Task: estimate the DFT (r2SCAN) result for Ti3Ta5V16 (space group P-43m).
Answer: unit-cell volume 356.4 Å³, number of formula units Z 1 and volume per atom 14.85 Å³

Task: estimate the DFT (r2SCAN) result for Cs8Pt (space group I4/m, tetragonal).
Answer: cell volume 1691 Å³ and number of atoms in the cell 18

Q: What does PET-MAD-S 1.6 (machine-learned potential) give for Sr4ZrTi3O12 (space group Pmmm, orthorhombic)?
A: The volume of the unit cell is 250.1 Å³ and the number of formula units Z is 1.

Q: What does DFT (r2SCAN) give for NaCl-type ScS?
A: The volume of the unit cell (8 atoms) is 141.3 Å³.

Task: estimate the SevenNet-0 (machine-learned potential) result for Ba3In2O5Se (space group P4/mmm, tetragonal).
Answer: volume of the unit cell 218.4 Å³, number of atoms in the cell 11 and volume per atom 19.85 Å³

Task: estimate the r²SCAN+rVV10 result for CsCdBr2F (space group P4/mmm).
Answer: volume of the conventional unit cell (5 atoms) 138.8 Å³

Task: estimate the rigid-ion Morse (force field) result for TiSiO4 (space group P6_3mc, hexagonal).
Answer: volume of the conventional unit cell 240.2 Å³ and number of atoms in the cell 12

Task: estimate the HSE06+D3(BJ) result for La2SeSAt2 (space group Cm, monoclinic).
Answer: cell volume V 426.0 Å³ and number of formula units Z 2

Q: What does hybrid DFT (HSE06) give for AlBN2 (space group P-4m2, tetragonal)?
A: The unit cell volume is 31.96 Å³ and the number of formula units Z is 1.

Task: estimate the DFT (PBEsol) result for Al5Sb4As (space group R-3m, rhombohedral).
Answer: cell volume V (hexagonal axes) 659.7 Å³ and number of formula units Z 3

Q: What does Stillinger-Weber (force field) give for ordered Hg0.5Zn0.5Se0.5Te0.5 (space group Pmm2, orthorhombic)?
A: The unit cell volume (4 atoms) is 112.0 Å³.

Q: What does PET-OMat-S (machine-learned potential) give for PbSi5 (space group P3m1, trigonal)?
A: The cell volume is 140.1 Å³, the number of formula units Z is 1 and the volume per atom is 23.35 Å³.

Q: What does DFT (PBEsol) give for Sr2AgCd (space group Amm2, orthorhombic)?
A: The unit cell volume is 257.5 Å³ and the number of formula units Z is 2.

Q: What does DFT (r2SCAN) give for Na2Ca3Si3O10 (space group C2/c)?
A: The cell volume is 944.6 Å³, the number of formula units Z is 4 and the volume per atom is 13.12 Å³.

Q: What does HSE12s give for AgIn2AsTe2 (space group I-4m2, tetragonal)?
A: The cell volume (Z = 2) is 385.6 Å³.

Task: estimate the hybrid DFT (HSE06) result for BaGa2B2S7 (space group R32, rhombohedral).
Answer: unit-cell volume (hexagonal axes) 1015 Å³, number of atoms in the cell 36 and volume per atom 28.19 Å³

Q: What does revTPSS give for La7Mg5Hf3TaO24 (space group P1)?
A: The unit-cell volume is 518.8 Å³ and the number of formula units Z is 1.

Task: estimate the SevenNet-l3i5 (machine-learned potential) result for Ca5Zn2O7 (space group C2/m, monoclinic).
Answer: unit-cell volume 364.2 Å³, number of atoms in the cell 28 and volume per atom 13.01 Å³

Task: estimate the PET-OMat-S+D3(BJ) (machine-learned potential) result for P2Se5 (space group Fdd2, orthorhombic).
Answer: volume of the unit cell 1823 Å³, number of formula units Z 8 and volume per atom 32.55 Å³

Task: estimate the PET-OMat-S (machine-learned potential) result for Cs4KCuBi2 (space group R-3m, rhombohedral).
Answer: conventional cell volume (hexagonal axes, Z = 3) 1143 Å³ and volume per atom 47.63 Å³

Q: What does DFT (PBEsol) give for YRh2Sn (space group I4/mmm)?
A: The unit cell volume is 140.8 Å³, the number of atoms in the cell is 8 and the volume per atom is 17.60 Å³.

Task: estimate the DFT (r2SCAN) result for Zr2Sn (space group Pnma).
Answer: volume of the conventional unit cell (Z = 4) 268.1 Å³ and volume per atom 22.34 Å³

Q: What does r²SCAN+rVV10 give for YSc2In3S6 (space group C2/m, monoclinic)?
A: The volume of the unit cell (Z = 2) is 558.3 Å³ and the volume per atom is 23.26 Å³.

Task: estimate the PET-OMAD-S (machine-learned potential) result for CsKMgSe2 (space group P-4m2, tetragonal).
Answer: conventional cell volume (Z = 1) 167.0 Å³

Q: What does MACE-MPA-0 (machine-learned potential) give for KNbO3 (space group Amm2)?
A: The unit cell volume (10 atoms) is 137.4 Å³.

Q: What does r²SCAN+rVV10 give for rock-salt CdO?
A: The unit cell volume (Z = 4) is 104.3 Å³ and the volume per atom is 13.04 Å³.

Q: What does r²SCAN+U give for Am2TiO4 (space group I4/mmm, tetragonal)?
A: The unit-cell volume is 188.4 Å³ and the number of atoms in the cell is 14.

Task: estimate the DFT (PBEsol) result for B3N2As (space group I-4m2, tetragonal).
Answer: unit cell volume 97.42 Å³ and number of atoms in the cell 12

Task: estimate the SevenNet-l3i5 (machine-learned potential) result for Ti2SO3 (space group Amm2, orthorhombic).
Answer: conventional cell volume 150.2 Å³, number of formula units Z 2 and volume per atom 12.52 Å³

Task: estimate the DFT (PBEsol) result for HfRhCuZn (space group F222).
Answer: conventional cell volume (Z = 4) 234.8 Å³

Task: estimate the optB88-vdW result for CaPt2P2 (space group I4/mmm, tetragonal).
Answer: unit-cell volume (Z = 2) 175.9 Å³ and volume per atom 17.59 Å³

Q: What does DFT (r2SCAN) give for Ru4IrPtNi2Al8 (space group Fmm2, orthorhombic)?
A: The conventional cell volume (Z = 4) is 834.8 Å³ and the volume per atom is 13.04 Å³.